Calculated properties

| formula | space group | functional | result |
|---|---|---|---|
| TiTaFe₄ | #216 | DFT (r2SCAN) | magnetic moment at the Ti site -0.85 μ_B; magnetic moment at the Ta site -0.59 μ_B; magnetic moment at the Fe site 2.39 μ_B |
| YbNb₂O₆ | #12 | DFT (r2SCAN) | magnetic moment at the Yb site 0.23 μ_B; magnetic moment at the Nb site -0.05 μ_B |
| Fe₂RhPd₂Pt | #26 | DFT (r2SCAN) | magnetic moment at the Rh site 0.96 μ_B; magnetic moment at the Pt site 0.46 μ_B |
| RhPt₆Ga | #69 | DFT (r2SCAN) | magnetic moment at the Rh site 0.34 μ_B |
| Rb2AcUTe4 | P2/m | r2SCAN+rVV10 | magnetic moment at the U site 2.85 μ_B |
| Ca5Zn2Sb | I4/mcm | DFT (r2SCAN) | magnetic moment at the Sb site 0.03 μ_B |
| Rb₂NpCl₆ | #225 | r2SCAN+rVV10 | magnetic moment at the Np site 2.85 μ_B |
| Ni₃Cu | #194 | DFT (r2SCAN) | magnetic moment at the Ni site 0.63 μ_B |
| Fe5Pd2Pt5 | C2/m | DFT (r2SCAN) | magnetic moment at the Pd site 0.23 μ_B |
| NbCoRhGa | #216 | DFT (r2SCAN) | magnetic moment at the Nb site 0.09 μ_B; magnetic moment at the Co site 1.68 μ_B; magnetic moment at the Rh site 0.28 μ_B |
| AlCrRhO₆ | #102 | DFT (r2SCAN) | magnetic moment at the Cr site 1.51 μ_B; magnetic moment at the Rh site -0.61 μ_B |
| Cs2InNpBr6 | Pmmn | r2SCAN+U | magnetic moment at the Np site 3.76 μ_B |
| Co₃PdSb₁₂ | #148 | DFT (r2SCAN) | magnetic moment at the Co site 0.31 μ_B; magnetic moment at the Pd site 0.05 μ_B |
| MnRh₆Ga₅ | #65 | DFT (r2SCAN) | magnetic moment at the Mn site 3.97 μ_B |
| RbKCuF₆ | #149 | DFT (r2SCAN) | magnetic moment at the Cu site 0.53 μ_B |
| V₂CrNi | #123 | DFT (r2SCAN) | magnetic moment at the V site 1.26 μ_B; magnetic moment at the Cr site -1.60 μ_B; magnetic moment at the Ni site 0.56 μ_B |